Q: What does PBEsol give for HfNbMo2N4 (hafnium niobium molybdenum nitride) [P2/m, no. 10]?
A: The elastic-constant Debye temperature TD is 655.1 K.

Q: What does HSE06 give for BaB2ZrS3O3 [P1, no. 1]?
A: The elastic-constant Debye temperature TD is 348.4 K.

Task: estimate the PBEsol result for YZrN2 (yttrium zirconium nitride) [P4/mmm, no. 123].
Answer: elastic-constant Debye temperature TD 682.6 K

Task: estimate the PBEsol result for TiNbWN3 (titanium niobium tungsten nitride) [Cm, no. 8].
Answer: elastic-constant Debye temperature TD 750.4 K

Q: What does PET-OMat-S+D3(BJ) (machine-learned potential) give for SrCd5Se6 (strontium cadmium selenide) [C2/m, no. 12]?
A: The elastic-constant Debye temperature TD is 243.2 K.

Q: What does PBEsol give for MnRhPtZn intermetallic [F-43m, no. 216]?
A: The elastic-constant Debye temperature TD is 358.2 K.

Task: estimate the PBEsol result for Ta5Pt intermetallic [Cmmm, no. 65].
Answer: elastic-constant Debye temperature TD 275.5 K

Q: What does PBEsol give for VGeP [I4mm, no. 107]?
A: The elastic-constant Debye temperature TD is 598.5 K.

Task: estimate the PBEsol result for ordered YP0.75Sb0.25 [Cmmm, no. 65].
Answer: elastic-constant Debye temperature TD 372.4 K

Q: What does PET-OMAD-S (machine-learned potential) give for Al2TeSe4 [I4/m, no. 87]?
A: The elastic-constant Debye temperature TD is 241.4 K.

Q: What does PBEsol give for WRuCu2 intermetallic [I4/mmm, no. 139]?
A: The elastic-constant Debye temperature TD is 342.8 K.

Q: What does PBEsol give for Ti2PdN [R-3m]?
A: The elastic-constant Debye temperature TD is 498.0 K.

Q: What does PBEsol give for Mg2ZnSTe2 [Imm2, no. 44]?
A: The elastic-constant Debye temperature TD is 216.0 K.

Task: estimate the PET-OMat-S (machine-learned potential) result for GePb3C3Sn [Cm, no. 8].
Answer: elastic-constant Debye temperature TD 270.7 K

Q: What does HSE12s give for Ti3Pt3GeSi2 [Imm2]?
A: The elastic-constant Debye temperature TD is 379.3 K.

Q: What does PBEsol give for MoFeCoGe [F-43m]?
A: The elastic-constant Debye temperature TD is 381.0 K.